Calculated properties

Zn3Hg5Se4Te4 (P3m1, no. 156) (Cm chemical order, 50% hetero-pairs) was studied in PET-MAD-S 1.6 (machine-learned potential), where its V/N equals 29.9 Å³/atom.
Within r2SCAN, Pd12SnBi3 (P4/mmm, no. 123) is found to have a V/N of 17.0 Å³/atom.